First-principles data

Task: estimate the r²SCAN result for KTh<sub>2</sub>Si<sub>6</sub>N<sub>11</sub> (space group P4bm).
Answer: unit-cell volume (40 atoms) 498.4 Å³ and volume per atom 12.46 Å³

Q: What does LDA give for zirconium diselenide (ZrSe<sub>2</sub>) (space group P-3m1)?
A: The unit cell volume is 71.25 Å³ and the number of atoms in the cell is 3.

Task: estimate the GGA-PBE result for AcTe (space group Pm-3m).
Answer: cell volume (2 atoms) 67.42 Å³

Q: What does GGA-PBEsol give for dinickel boride (Ni<sub>2</sub>B) (space group I4/mcm)?
A: The volume of the unit cell (12 atoms) is 101.9 Å³ and the volume per atom is 8.489 Å³.

Q: What does r²SCAN give for Cs3Rb2AuSbAs (space group R3m)?
A: The unit-cell volume (hexagonal axes) is 981.1 Å³ and the number of formula units Z is 3.

Task: estimate the MACE-MPA-0 (machine-learned potential) result for BaTiNi<sub>2</sub>Sb<sub>2</sub> (space group R3m).
Answer: unit cell volume (hexagonal axes, Z = 3) 414.8 Å³ and volume per atom 23.04 Å³

Q: What does r2SCAN+D4 give for Cs2SI4 (space group I4/mmm)?
A: The volume of the conventional unit cell (Z = 2) is 709.2 Å³.

Q: What does MACE-MPA-0 (machine-learned potential) give for K<sub>2</sub>BaSnI<sub>6</sub> (space group R3)?
A: The conventional cell volume (hexagonal axes) is 1518 Å³, the number of atoms in the cell is 30 and the volume per atom is 50.61 Å³.

Q: What does r2SCAN+U give for ScCrAsO<sub>6</sub> (space group P4<sub>2</sub>nm)?
A: The cell volume (18 atoms) is 182.0 Å³.

Q: What does MS2 give for RbPb<sub>2</sub>Br<sub>5</sub> (space group I4/mcm)?
A: The unit-cell volume (Z = 4) is 1050 Å³.

Q: What does GGA-PBEsol give for TiSnO (space group P3m1)?
A: The unit cell volume is 56.28 Å³ and the number of atoms in the cell is 3.

Task: estimate the r²SCAN result for TlCrS<sub>2</sub> (space group R3m).
Answer: unit cell volume (hexagonal axes, 12 atoms) 248.8 Å³ and volume per atom 20.73 Å³

Q: What does r2SCAN+rVV10 give for BaTm<sub>2</sub>S<sub>4</sub> (space group Pnma)?
A: The unit cell volume is 688.5 Å³ and the number of formula units Z is 4.

Task: estimate the GGA-PBE result for GaAlSe<sub>3</sub> (space group R3c).
Answer: unit-cell volume (hexagonal axes) 650.0 Å³ and number of atoms in the cell 30

Q: What does PET-OMat-S (machine-learned potential) give for VCoSi (space group F-43m)?
A: The unit cell volume is 159.3 Å³ and the number of formula units Z is 4.

Q: What does optB88-vdW give for YRhPt (space group Imma)?
A: The unit cell volume (Z = 4) is 221.3 Å³ and the volume per atom is 18.44 Å³.